Computed values

| Crystal | Space group | Theory | Result |
|---|---|---|---|
| CuNi3Sn2 | Immm | MACE-MPA-0 (machine-learned potential) | unit cell volume 178.8 Å³; number of atoms in the cell 12 |
| ordered Hf0.5Zr0.5N | P63/mmc | r2SCAN | unit cell volume (8 atoms) 94.64 Å³ |